First-principles data

Crystal	Symmetry	Functional	Result
IrAg₂RbCl₆	R3̄	r2SCAN+rVV10	computed E_g^dir 2.46 eV; computed band gap including spin-orbit coupling 2.38 eV
La₄P₂I₃	P3̄m1	r2SCAN+D4	cell volume per atom 33.7 A^3/atom